Calculated properties

Compound & Symmetry & Theory & Result \\
\hline
Ca1 Hf2 N4 Ti1 & Imma & DFT-r2SCAN & Vzz at the Ca nucleus 1.20 ×10²¹ V/m²; EFG asymmetry parameter η at the Ca site 0.05; absolute value of eQV_zz/h at the calcium nucleus 1.18 MHz; highest Ca NQR frequency 0.254 MHz \\
Au1 Ba1 Ge2 In1 & I4mm & DFT-r2SCAN & Vzz at the Ba nucleus 1.94 ×10²¹ V/m²; EFG asymmetry parameter η at the Ba site 0.00; absolute value of eQV_zz/h at the barium nucleus 11.1 MHz; highest Ba NQR frequency 5.54 MHz; Vzz at the In nucleus -6.02 ×10²¹ V/m²; EFG asymmetry parameter η at the In site 0.00 \\
(C4H4N2)(C4H4O4) & P-1 & r2SCAN+rVV10 & Vzz at the N nucleus -9.00 ×10²¹ V/m²; EFG asymmetry parameter η at the N site 0.46; absolute value of eQV_zz/h at the nitrogen nucleus 4.45 MHz; highest N NQR frequency 3.85 MHz \\
elpasolite Rb2NaScF6 & - & DFT-r2SCAN & Vzz at the Rb nucleus 0.00 ×10²¹ V/m²; Vzz at the Na nucleus 0.00 ×10²¹ V/m²; Vzz at the Sc nucleus 0.00 ×10²¹ V/m²; Vzz at the F nucleus 2.07 ×10²¹ V/m²; EFG asymmetry parameter η at the F site 0.00 \\
Ce1 Se1 Te1 & Immm & r2SCAN+rVV10 & Vzz at the Te nucleus 55.0 ×10²¹ V/m²; EFG asymmetry parameter η at the Te site 0.10; Vzz at the Se nucleus -3.72 ×10²¹ V/m²; EFG asymmetry parameter η at the Se site 0.73 \\
Bi1 In3 Na4 S8 & R-3m & DFT-r2SCAN & Vzz at the Bi nucleus 2.33 ×10²¹ V/m²; EFG asymmetry parameter η at the Bi site 0.00; absolute value of eQV_zz/h at the bismuth nucleus 23.8 MHz; highest Bi NQR frequency 3.96 MHz; Vzz at the In nucleus 1.39 ×10²¹ V/m²; EFG asymmetry parameter η at the In site 0.93 \\
Cd2 Cl6 In1 Rb1 & C2/c & r2SCAN+rVV10 & Vzz at the Rb nucleus 2.01 ×10²¹ V/m²; EFG asymmetry parameter η at the Rb site 0.50; absolute value of eQV_zz/h at the rubidium nucleus 6.50 MHz; highest Rb NQR frequency 3.38 MHz; Vzz at the Cd nucleus -8.62 ×10²¹ V/m²; EFG asymmetry parameter η at the Cd site 0.64 \\
Ge1 Mn1 & P6_3/mmc & DFT-r2SCAN & Vzz at the Mn nucleus -4.55 ×10²¹ V/m²; EFG asymmetry parameter η at the Mn site 0.00; absolute value of eQV_zz/h at the manganese nucleus 36.3 MHz; highest Mn NQR frequency 10.9 MHz; Vzz at the Ge nucleus -1.86 ×10²¹ V/m²; EFG asymmetry parameter η at the Ge site 0.02 \\
Cu4 Ga1 Zn3 & P4/mmm & DFT-r2SCAN & Vzz at the Cu nucleus 0.55 ×10²¹ V/m²; EFG asymmetry parameter η at the Cu site 0.57; absolute value of eQV_zz/h at the copper nucleus 2.91 MHz; highest Cu NQR frequency 1.53 MHz; Vzz at the Ga nucleus 0.12 ×10²¹ V/m²; EFG asymmetry parameter η at the Ga site 0.00 \\
C1 Hf2 Zn1 & R-3m & DFT-r2SCAN & Vzz at the Hf nucleus 13.4 ×10²¹ V/m²; EFG asymmetry parameter η at the Hf site 0.00; absolute value of eQV_zz/h at the hafnium nucleus 1092 MHz; highest Hf NQR frequency 234 MHz; Vzz at the Zn nucleus -9.37 ×10²¹ V/m²; EFG asymmetry parameter η at the Zn site 0.00 \\
Al2 Ba3 S6 & C2/c & r2SCAN+rVV10 & Vzz at the Al nucleus 1.90 ×10²¹ V/m²; EFG asymmetry parameter η at the Al site 0.78; absolute value of eQV_zz/h at the aluminum nucleus 6.74 MHz; highest Al NQR frequency 1.85 MHz \\
Cr1 Mn5 O12 & C2/m & r2SCAN+U+rVV10 & Vzz at the Cr nucleus 11.5 ×10²¹ V/m²; EFG asymmetry parameter η at the Cr site 0.00; absolute value of eQV_zz/h at the chromium nucleus 41.7 MHz; highest Cr NQR frequency 20.8 MHz \\